Computed values

compound & symmetry & theory & net magnetic moment [μB/atom] \\
\hline
CsCuF₃ & P4/mbm & r²SCAN & 0.20 \\